DFT results

Calculations on TiRuRhAl (space group F-43m) with r2SCAN yield a bulk modulus B_0 of 227 GPa.

With r2SCAN, we obtain for MgPd6Zn (space group P4/mmm) a bulk modulus B_0 of 156 GPa.

With PBEsol, we obtain for La2Fe2Al2C (space group C2/m) a bulk modulus B_0 of 76 GPa.

Calculations on Ca5PdO6 (space group C2/m) with r2SCAN yield a bulk modulus B_0 of 124 GPa.

With r2SCAN, we obtain for CsSb2O4(PO4) (space group C2/m) a bulk modulus B_0 of 84 GPa.

Calculations on Ti7CrAl4N4 (space group P63mc) with r2SCAN yield a bulk modulus B_0 of 161 GPa.

With r2SCAN, we obtain for Eu5Si3H (space group I422) a bulk modulus B_0 of 43 GPa.

Calculations on Mn2FeZn (space group P4mm) with r2SCAN yield a bulk modulus B_0 of 90 GPa.

With r2SCAN, we obtain for Ti3VC2Sb2 (space group P3m1) a bulk modulus B_0 of 153 GPa.

With r²SCAN+rVV10, we obtain for Mg2TeS (space group P63/mmc) a bulk modulus B_0 of 63 GPa.

Calculations on Y3Ni6Al2 (space group Im-3m) with r2SCAN yield a bulk modulus B_0 of 110 GPa.

With r2SCAN, we obtain for LaNiCuSn2 (space group P4/nmm) a bulk modulus B_0 of 94 GPa.

Calculations on NbNi2Zn3 (space group P4/mmm) with PBEsol yield a bulk modulus B_0 of 167 GPa.

Calculations on MgHf2Rh2 (space group P4/mbm) with r2SCAN yield a bulk modulus B_0 of 143 GPa.

Calculations on KCeAuS3 (space group Cmcm) with r²SCAN+rVV10 yield a bulk modulus B_0 of 36 GPa.

Calculations on CaAgGa (space group P-6m2) with r2SCAN yield a bulk modulus B_0 of 52 GPa.

Calculations on Mg4Pd3Cd (space group R-3m) (same cell size and shape as Mg4Pd3Zn) with r2SCAN yield a bulk modulus B_0 of 107 GPa.

Calculations on Mg2Pt9In (space group P4/mmm) with r2SCAN yield a bulk modulus B_0 of 211 GPa.

Calculations on defect chalcopyrite ZnIn2Te4 with r²SCAN+rVV10 yield a bulk modulus B_0 of 32 GPa.

Calculations on ScHf3Zr2N6 (space group C2/m) with r2SCAN yield a bulk modulus B_0 of 261 GPa.

Calculations on Ag2Ga2TeSe3 (space group C2) with r²SCAN+rVV10 yield a bulk modulus B_0 of 56 GPa.

Calculations on In2AlBAs4 (space group Amm2) with PBEsol yield a bulk modulus B_0 of 69 GPa.

Calculations on Ga4SiO4 (space group I-4) with GFN1-xTB (tight binding) yield a bulk modulus B_0 of 58 GPa.

With r2SCAN, we obtain for HfNiIr2 (space group P4/mmm) a bulk modulus B_0 of 262 GPa.

Calculations on SrY4Pd5 (space group P4/mmm) with r2SCAN yield a bulk modulus B_0 of 80 GPa.

With r²SCAN+rVV10, we obtain for InTi3Se6 (space group R-3) a bulk modulus B_0 of 27 GPa.

With SevenNet-l3i5 (machine-learned potential), we obtain for Ti2Zn2NiCuAl2 (space group P-4m2) a bulk modulus B_0 of 118 GPa.

With r2SCAN, we obtain for Li2BeH4 (space group P2_1/c) a bulk modulus B_0 of 29 GPa.

Calculations on La6Pd13Cd4 (space group Im-3m) with r2SCAN yield a bulk modulus B_0 of 98 GPa.

With r2SCAN, we obtain for FeRh4Zn2Sn (space group P4/mmm) a bulk modulus B_0 of 201 GPa.

With r2SCAN, we obtain for Ti4MnRu3 (space group P4/mmm) (spin polarisation off) a bulk modulus B_0 of 221 GPa.

With vdW-DF3-opt2, we obtain for chalcopyrite AgGaS2 a bulk modulus B_0 of 66 GPa. When it is measured, the bulk modulus is 66.8 GPa.